Computed values

When wurtzite beryllium oxide is calculated with revPBE, the unit cell volume (Z = 2) is 29.04 Å³ and the volume per atom is 7.261 Å³.
We ran vdW-DF-C09 on orthorhombic Ba$_{2}$ZrTiO$_{6}$ (Amm2) and found that its unit cell volume (20 atoms) is 278.3 Å³ and its volume per atom is 13.92 Å³.